Formula	Space group	Method	Position of the strongest Raman peak [cm⁻¹]	Percent area of the most intense Raman band	Scattering efficiency of the strongest Raman-active phonon [×10⁻⁹ per cm per sr]	Combined scattering efficiency of all Raman-active modes [×10⁻⁹ per cm per sr]	Tr(ε<sub>∞</sub>)/3
GeTaF7	P21	r2SCAN+rVV10 and r2SCAN	694	19	67	360	2.78
monoclinic Sr<sub>3</sub>MoO<sub>6</sub>	P2<sub>1</sub>/c, no. 14	DFT-r2SCAN	767	43	330	780	4.20